Computed values

ZnGaAlSe4 (I-4), electrons by r2SCAN+SOC => absolute Seebeck coefficient S(T = 300 K) at doping level N = 1e+18 cm⁻³ -287 μV K⁻¹, absolute Seebeck coefficient S(T = 300 K) at doping level N = 1e+19 cm⁻³ -117 μV K⁻¹, absolute Seebeck coefficient S(T = 300 K) at doping level N = 1e+20 cm⁻³ -55 μV K⁻¹
BaSr₂Te₃ (barium strontium telluride) (P-3m1), hole-type charge carriers by r2SCAN+SOC => absolute Seebeck coefficient S(T = 300 K) at doping level N = 1e+18 cm⁻³ 467 μV K⁻¹, absolute Seebeck coefficient S(T = 300 K) at doping level N = 1e+19 cm⁻³ 274 μV K⁻¹, absolute Seebeck coefficient S(T = 300 K) at doping level N = 1e+20 cm⁻³ 109 μV K⁻¹